formula & symmetry & theory & result \\
\hline
ilmenite CdTiO3 & R-3 & r2SCAN shifted to the HSE06 gap & ordinary refractive index at 589 nm 2.28; index of refraction along c at a wavelength of 589 nm 2.17 \\
Cl5 Fe1 I1 & C2/c, no. 15 & r2SCAN+U+rVV10 shifted to the HSE06 gap & RI at 589 nm (vibration direction 7° from a) 2.05; refractive index n$_b$ at 589 nm 2.47; refractive index at 589 nm approximately along c* 3.95 \\
H4 Ni1 Sr2 & Pmmn, no. 59 & r2SCAN shifted to the HSE06 gap & refractive index at 589 nm for light polarized along a 2.58; refractive index n$_b$ at 589 nm 2.59; index of refraction along c at a wavelength of 589 nm 2.60 \\
Al4 Gd1 O12 Pr3 & R32, no. 155 & r2SCAN shifted to the HSE06 gap & ordinary refractive index at 589 nm 2.01; index of refraction along c at a wavelength of 589 nm 1.98 \\
Cr2 In1 Mn1 O6 & P1, no. 1 & r2SCAN+U shifted to the HSE06 gap & 589 nm refractive index for polarization 57° off the c-axis 2.20; 589 nm refractive index for polarization 48° off the c-axis 2.34; refractive index at 589 nm in a direction 28° from the b axis 2.36 \\
magnesium dichromate & P2$_1$, no. 4 & r2SCAN shifted to the HSE06 gap & refractive index at 589 nm for light polarized almost perpendicular to the bc plane 2.12; 589 nm refractive index for polarization 7° off the c-axis 2.13; refractive index n$_b$ at 589 nm 2.17 \\
FrFeVF6 & Imma & r2SCAN+U shifted to the HSE06 gap & refractive index at 589 nm for light polarized along a 1.59; refractive index n$_b$ at 589 nm 1.56; index of refraction along c at a wavelength of 589 nm 1.60 \\
C$_{14}$H$_{34}$N$_4$O$_4$ & P$\bar{1}$, no. 2 & r2SCAN+rVV10 shifted to the HSE06 gap & 589 nm refractive index for polarization 41° off the c-axis 1.55; RI at 589 nm (vibration direction 27° from a) 1.62; refractive index at 589 nm in a direction 55° from the b axis 1.63 \\
C$_{14}$H$_{17}$NO$_3$ & Cc, no. 9 & r2SCAN+rVV10 shifted to the HSE06 gap & 589 nm refractive index for polarization 25° off the c-axis 1.63; refractive index n$_b$ at 589 nm 1.83; RI at 589 nm (vibration direction 31° from a) 1.88 \\
Mg2 Rb3 Se6 U1 & C2/m, no. 12 & r2SCAN+rVV10 shifted to the HSE06 gap & n(589 nm, E ⊥ ab) 2.37; RI at 589 nm (vibration direction 32° from a) 2.58; refractive index at 589 nm in a direction 32° from the b axis 2.59 \\
Cu2 H1 K3 O14 P4 & P$\bar{1}$, no. 2 & r2SCAN shifted to the HSE06 gap & refractive index at 589 nm in a direction 51° from the b axis 1.54; 589 nm refractive index for polarization 38° off the c-axis 1.58; RI at 589 nm (vibration direction 4° from a) 1.65 \\
Cd1 Cl8 Y2 & C2/m, no. 12 & r2SCAN+rVV10 shifted to the HSE06 gap & 589 nm refractive index for polarization 37° off the c-axis 1.85; RI at 589 nm (vibration direction 40° from a) 1.92; refractive index n$_b$ at 589 nm 1.95 \\
Li3TlRh2O6 & C2/m & r2SCAN shifted to the HSE06 gap & n(589 nm, E ⊥ ab) 2.23; refractive index at 589 nm for light polarized along a 2.63; refractive index n$_b$ at 589 nm 2.69 \\
Ce1 K4 S8 Tb3 & R$\bar{3}$m, no. 166 & r2SCAN+rVV10 shifted to the HSE06 gap & ordinary refractive index at 589 nm 2.10; index of refraction along c at a wavelength of 589 nm 1.99 \\
Cr1 F10 Sb1 & P2$_1$/c, no. 14 & r2SCAN+U+rVV10 shifted to the HSE06 gap & 589 nm refractive index for polarization 32° off the c-axis 1.61; refractive index n$_b$ at 589 nm 1.63; RI at 589 nm (vibration direction 22° from a) 1.72 \\
Mn3 O13 P3 Zn1 & P2$_1$/m, no. 11 & r2SCAN+U shifted to the HSE06 gap & RI at 589 nm (vibration direction 40° from a) 1.83; 589 nm refractive index for polarization 49° off the c-axis 2.02; refractive index n$_b$ at 589 nm 2.20 \\
Na2 Rb2 Te4 Th1 & C2/m, no. 12 & r2SCAN+rVV10 shifted to the HSE06 gap & 589 nm refractive index for polarization 11° off the c-axis 2.55; RI at 589 nm (vibration direction 32° from a) 2.63; refractive index n$_b$ at 589 nm 2.76 \\
BaLaAgTe2Se & Cmcm & r2SCAN+rVV10 shifted to the HSE06 gap & refractive index at 589 nm for light polarized along a 3.14; refractive index n$_b$ at 589 nm 3.11; index of refraction along c at a wavelength of 589 nm 3.01 \\
Ac1 N4 Np1 Sr2 & P2/m, no. 10 & r2SCAN shifted to the HSE06 gap & RI at 589 nm (vibration direction 40° from a) 2.77; refractive index n$_b$ at 589 nm 3.00; 589 nm refractive index for polarization 20° off the c-axis 3.17 \\
Ag1 Ba1 S3 Sm1 & Cmcm, no. 63 & r2SCAN+rVV10 shifted to the HSE06 gap & refractive index at 589 nm for light polarized along a 2.62; refractive index n$_b$ at 589 nm 2.54; index of refraction along c at a wavelength of 589 nm 2.58 \\
F7 Pt1 Sm1 & P2$_1$/c, no. 14 & r2SCAN shifted to the HSE06 gap & refractive index n$_b$ at 589 nm 1.63; refractive index at 589 nm approximately along c* 1.63; RI at 589 nm (vibration direction 5° from a) 1.64 \\
B2H6 & P21/c & r2SCAN+rVV10 shifted to the HSE06 gap & RI at 589 nm (vibration direction 18° from a) 1.50; refractive index n$_b$ at 589 nm 1.52; 589 nm refractive index for polarization 44° off the c-axis 1.58 \\
Ag1 Au1 S3 & P2$_1$/c, no. 14 & r2SCAN shifted to the HSE06 gap & RI at 589 nm (vibration direction 22° from a) 2.68; refractive index n$_b$ at 589 nm 3.01; 589 nm refractive index for polarization 19° off the c-axis 3.01 \\
C10H11CoNO8 & P2_1 & r2SCAN+rVV10 shifted to the HSE06 gap & RI at 589 nm (vibration direction 42° from a) 1.69; refractive index n$_b$ at 589 nm 1.74; 589 nm refractive index for polarization 46° off the c-axis 1.86 \\